Calculated properties

antifluorite Li₂Te by HSE06 => cell volume V (Z = 4) 272.0 Å³